r2SCAN+rVV10 run on YInHfTe5 (P1) finished: net magnetic moment = 0.00 μB/formula unit
DFT-r2SCAN run on Ni3Rh (Pm-3m) finished: net magnetic moment = 3.51 μB/formula unit
DFT-r2SCAN run on MnGe2 (I4/mcm) finished: net magnetic moment = 0.00 μB/formula unit
DFT-r2SCAN run on CaFe2O4-type BaDy2O4 (remark: 4f moments left out) finished: net magnetic moment = 0.00 μB/formula unit
r2SCAN+rVV10 run on gamma-Zn3(PO4)2 finished: net magnetic moment = 0.00 μB/formula unit
DFT (LDA) run on CrSn12 (Im-3) (remark: another spin order may be lower) finished: net magnetic moment = 3.26 μB/formula unit
DFT-HSE06 run on MgCdZn2O4 (I-42m) finished: net magnetic moment = 0.00 μB/formula unit
DFT-PBE run on SrYb2F6 (P-3m1) finished: net magnetic moment = 0.00 μB/formula unit